First-principles data

Calculations on Co(OH)2 (C2/m) with r2SCAN+U+rVV10 yield an elastic constant (C11) of 157 GPa, an elastic constant (C12) of 71.4 GPa, an elastic constant (C13) of 29.6 GPa, an elastic constant (C22) of 160 GPa, an elastic constant (C23) of 30.8 GPa and an elastic constant (C33) of 80.0 GPa.
Calculations on vacancy-ordered double perovskite Rb₂TeBr₆ with r2SCAN+rVV10 yield an elastic constant (C11) of 25.0 GPa, an elastic constant (C12) of 12.8 GPa and an elastic constant (C44) of 11.0 GPa.
Calculations on Ti₂PTe (R3m, rhombohedral) with r2SCAN meta-GGA yield an elastic constant (C11) of 190 GPa, an elastic constant (C12) of 52.5 GPa, an elastic constant (C13) of 73.2 GPa, an elastic constant (C33) of 195 GPa, an elastic constant (C44) of 72.9 GPa and an elastic constant (C14) of -14.3 GPa.
Calculations on ordered PdGe₀.₅Si₀.₅ (P2₁/m, monoclinic) with r2SCAN meta-GGA yield an elastic constant (C46) of 0.5 GPa.
Calculations on CaY₂Au (Cmcm, orthorhombic) with r2SCAN meta-GGA yield an elastic constant (C11) of 62.1 GPa, an elastic constant (C12) of 31.7 GPa, an elastic constant (C13) of 40.0 GPa, an elastic constant (C22) of 62.1 GPa, an elastic constant (C23) of 24.6 GPa and an elastic constant (C33) of 54.5 GPa.
Calculations on MnPdTiSe4 (Cm) with r2SCAN meta-GGA yield an elastic constant (C44) of 23.4 GPa, an elastic constant (C55) of 21.9 GPa, an elastic constant (C66) of 17.0 GPa, an elastic constant (C15) of -0.2 GPa, an elastic constant (C25) of -7.1 GPa and an elastic constant (C35) of 1.3 GPa.
Calculations on BaTi₈O₁₆ (C2/c, monoclinic) with r2SCAN+U yield an elastic constant (C44) of 78.9 GPa, an elastic constant (C55) of 38.3 GPa, an elastic constant (C66) of 69.2 GPa, an elastic constant (C15) of 23.6 GPa, an elastic constant (C25) of -2.5 GPa and an elastic constant (C35) of -11.7 GPa.
With r2SCAN+U, we obtain for BaMn₂Si₂O₇ (C2/c, monoclinic) an elastic constant (C11) of 86.6 GPa, an elastic constant (C12) of 40.1 GPa, an elastic constant (C13) of 56.4 GPa, an elastic constant (C22) of 102 GPa, an elastic constant (C23) of 57.7 GPa and an elastic constant (C33) of 121 GPa.